{"compound": "Rb6Br5F", "space_group": "C2/m", "method": "r2SCAN+rVV10", "atomic volume [Å³/atom]": 36.6}
{"compound": "SrAuScTe3", "space_group": "P2_1/m", "method": "HSE06 + SOC", "Seebeck coefficient at zero doping and T = 300 K [μV K⁻¹]": 188, "Seebeck coefficient at zero doping and T = 600 K [μV K⁻¹]": 55}
{"compound": "Te2Se", "space_group": "P6_3mc", "system": "Br-on-Se substitution", "method": "HSE06", "(+1/0) thermodynamic transition level above the valence band edge [eV]": 0.80, "donor ionization energy (+1/0) [eV]": 0.00}
{"compound": "trigonal Sm2O2S(01-11) deposited on cubic Si(100), fit 3", "method": "r2SCAN+rVV10 with HSE06 band edges", "remark": "4f levels left out", "Ev(Sm2O2S) - Ev(Si) [eV]": -2.37, "Ec(Sm2O2S) - Ec(Si) [eV]": 0.446}
{"compound": "LiRhS2", "space_group": "P-3m1", "method": "r2SCANh", "total magnetic moment per atom [μB/atom]": 0.00}
{"compound": "MgNiO2", "space_group": "R-3m", "method": "r2SCAN+U", "AFM ordering temperature (TN) [K]": 44, "mean-field ordering temperature [K]": 63, "ΘCW [K]": 42, "magnon bandwidth W [meV]": 24, "maximum spin wave speed c_max [km s⁻¹]": 2.0}
{"compound": "Cu4Al2InBS8", "space_group": "C2", "system": "-0.5% biaxial strain in the (001) plane", "method": "GGA-PBEsol", "average electron effective mass [mₑ]": 0.21}
{"compound": "Sr4CaO5", "space_group": "I4/m", "method": "r2SCAN shifted to the HSE06 gap", "long-wavelength refractive index": 1.82, "electronic part of the relative permittivity (εel)": 3.33, "real part of the complex refractive index at 589 nm": 1.86, "Δn (long-wavelength limit)": 0.001, "589 nm birefringence": 0.001, "reciprocal dispersive power": 38}